Q: What does r²SCAN give for SrMgRhGe2 (space group I-4m2, tetragonal)?
A: The optical absorption per unit volume of a small spherical particle in water between 400 and 700 nm is 18 μm²/μm³ and the optical absorption per unit volume of a small spherical particle in water between 700 and 1350 nm is 11 μm²/μm³.

Q: What does r²SCAN give for ScPd7P2 (space group I4/mmm, tetragonal)?
A: The optical absorption per unit volume of a small spherical particle in water between 400 and 700 nm is 15 μm²/μm³ and the optical absorption per unit volume of a small spherical particle in water between 700 and 1350 nm is 4.6 μm²/μm³.

Task: estimate the r²SCAN result for TiMn2Co (space group F-43m, cubic).
Answer: optical absorption per unit volume of a small spherical particle in water between 400 and 700 nm 12 μm²/μm³ and optical absorption per unit volume of a small spherical particle in water between 700 and 1350 nm 3.4 μm²/μm³

Task: estimate the r²SCAN result for ordered SnAs0.5P0.5 (space group Amm2, orthorhombic).
Answer: optical absorption per unit volume of a small spherical particle in water between 400 and 700 nm 7.6 μm²/μm³ and optical absorption per unit volume of a small spherical particle in water between 700 and 1350 nm 4.9 μm²/μm³

Task: estimate the r²SCAN+rVV10 result for BiInS2 (space group R-3m).
Answer: optical absorption per unit volume of a small spherical particle in water between 400 and 700 nm 11 μm²/μm³ and optical absorption per unit volume of a small spherical particle in water between 700 and 1350 nm 2.3 μm²/μm³

Task: estimate the r²SCAN result for Au4ZnAl2 (space group Pbam, orthorhombic).
Answer: optical absorption per unit volume of a small spherical particle in water between 400 and 700 nm 15 μm²/μm³ and optical absorption per unit volume of a small spherical particle in water between 700 and 1350 nm 4.4 μm²/μm³

Q: What does r²SCAN give for TmRh3C (space group Pm-3m, cubic)?
A: The optical absorption per unit volume of a small spherical particle in water between 400 and 700 nm is 11 μm²/μm³ and the optical absorption per unit volume of a small spherical particle in water between 700 and 1350 nm is 3.7 μm²/μm³.

Task: estimate the r²SCAN result for Ti3Ir2Zn3 (space group P-62m, hexagonal).
Answer: optical absorption per unit volume of a small spherical particle in water between 400 and 700 nm 13 μm²/μm³ and optical absorption per unit volume of a small spherical particle in water between 700 and 1350 nm 4.5 μm²/μm³

Q: What does r²SCAN give for La2MgZn5 (space group Cmcm)?
A: The optical absorption per unit volume of a small spherical particle in water between 400 and 700 nm is 20 μm²/μm³ and the optical absorption per unit volume of a small spherical particle in water between 700 and 1350 nm is 5.3 μm²/μm³.

Q: What does r²SCAN+rVV10 give for SrBiSb2 (space group P4/mmm, tetragonal)?
A: The optical absorption per unit volume of a small spherical particle in water between 400 and 700 nm is 14 μm²/μm³ and the optical absorption per unit volume of a small spherical particle in water between 700 and 1350 nm is 2.3 μm²/μm³.

Task: estimate the r²SCAN result for ScZrZn (space group Cmcm, orthorhombic).
Answer: optical absorption per unit volume of a small spherical particle in water between 400 and 700 nm 18 μm²/μm³ and optical absorption per unit volume of a small spherical particle in water between 700 and 1350 nm 4.5 μm²/μm³

Task: estimate the r²SCAN result for HfPdAs2 (space group P4/nmm, tetragonal).
Answer: optical absorption per unit volume of a small spherical particle in water between 400 and 700 nm 14 μm²/μm³ and optical absorption per unit volume of a small spherical particle in water between 700 and 1350 nm 3.7 μm²/μm³

Q: What does r²SCAN+U give for CrIrO4 (space group Cmmm)?
A: The optical absorption per unit volume of a small spherical particle in water between 400 and 700 nm is 12 μm²/μm³ and the optical absorption per unit volume of a small spherical particle in water between 700 and 1350 nm is 11 μm²/μm³.

Task: estimate the r²SCAN result for Pd3PtGa (space group Pnma, orthorhombic).
Answer: optical absorption per unit volume of a small spherical particle in water between 400 and 700 nm 17 μm²/μm³ and optical absorption per unit volume of a small spherical particle in water between 700 and 1350 nm 4.2 μm²/μm³

Q: What does r²SCAN give for LaNi2Zn5 (space group Immm)?
A: The optical absorption per unit volume of a small spherical particle in water between 400 and 700 nm is 19 μm²/μm³ and the optical absorption per unit volume of a small spherical particle in water between 700 and 1350 nm is 3.3 μm²/μm³.

Task: estimate the r²SCAN result for La2PtGa3 (space group Pmm2, orthorhombic).
Answer: optical absorption per unit volume of a small spherical particle in water between 400 and 700 nm 19 μm²/μm³ and optical absorption per unit volume of a small spherical particle in water between 700 and 1350 nm 7.2 μm²/μm³